Crystal	Space group	Case	Functional	Remark	Result
ScAlN2	P-4m2, no. 115	pressurized to 6 GPa	vdW-DF2	-	V/N 12.7 Å³ per atom
SnIrS	P21/c, no. 14	(0 0 1) surface plane, S termination above Sn	DFT (r2SCAN)	-	E_vac − E_F 4.72 eV
KCrSe2	R-3m	at 600 K	DFT (r2SCAN)	-	50% thermal conductivity accumulation frequency 85 cm⁻¹; 90% thermal conductivity accumulation frequency 144 cm⁻¹
Y4NiAu3	Pmm2, no. 25	-	the Boltzmann equation for a metal (on r²SCAN's electron-phonon coupling, with PBEsol's spin-orbit correction)	-	electronic mean free path ℓ at T = 300 K from r²SCAN, with any spin–orbit coupling correction included 6.2 nm; r2SCAN electron-phonon resistivity at 300 K, SOC-corrected where applicable 31.34 μΩ·cm; electrical resistivity of a square nanowire 8 nm wide at 300 K (r2SCAN, with any SOC correction) 34.5 μΩ·cm; Drude momentum relaxation time of electrons at 300 K in r2SCAN, with any spin-orbit coupling correction included 12.1 fs; resistivity anisotropy ρ_max/ρ_min 2.70; phonon-limited resistivity along the most conductive direction at 300 K 24.32 μΩ·cm
GaAl3AsSb3	R3m, no. 160	uniaxially strained by -3% along [1-100]	hybrid DFT (HSE06)	-	computed band gap 0.77 eV
Ca6Pd2Ga	Immm	-	DFT (r2SCAN)	-	number of electrons outside the atoms per formula unit 0.32
Sr3Ga2	C2/c, no. 15	-	DFT (r2SCAN)	-	heat of formation -0.39 eV per atom
Y10Ta4O25	Pm	-	r²SCAN shifted to the HSE06 gap	-	RI (long-wavelength limit) 2.01; ε_inf 4.04; refractive index at 589 nm 2.05; zero-frequency electronic birefringence Δn(0) 0.025; birefringence Δn at 589 nm 0.027; constringence 39
Ca2BiO2(AsO4)	Cmc21, no. 36	point defect O(i)	hybrid DFT (HSE06)	further charges may be stable	E(+1/0) - E_VBM 0.47 eV; E_CBM - E(+1/0) 4.05 eV; E(0/-2) - E_VBM 1.89 eV; E_CBM - E(0/-2) 2.64 eV
Y3CuSiS7	P63, no. 173	(11-20) surface plane, Y (out of YS) termination above Y, S (out of YS) and S	DFT (r2SCAN)	-	surface formation energy 0.97 J/m²
CdTe	-	point defect H(i), growth conditions giving the lowest defect formation energy	r²SCAN+rVV10 with HSE06 band edges	-	defect formation energy at the valence band maximum (q = +1) 1.06 eV; defect formation energy at the valence band maximum (q = -1) 3.36 eV
ScGa5	Cmmm, no. 65	-	DFT (r2SCAN)	-	Drude plasma energy ħΩ_p 6.63 eV; √⟨v_F²⟩ 7.69 ×10⁵ m/s; resistivity–mean free path product (ρλ) 9.67 ×10⁻¹⁶ Ω m²; smallest intraband plasma frequency 6.01 eV; largest principal value of ω_p 7.35 eV; ρλ along the most favorable axis 8.63 ×10⁻¹⁶ Ω m²